At the DFT (r2SCAN) level, LiNbO3-type FeInO3 (#161) shows an energy lowering from the most stable collinear to a spiral spin structure of 0.0 meV per magnetic atom, a fractional lowering of the spin-twist energy by competing exchange of 20 %, an angular deviation δθ from collinearity for the nearest twisted spin pair in the magnetic spiral of 0.00 deg and a spin-spiral rotation angle per unit length of 0 ° per nm.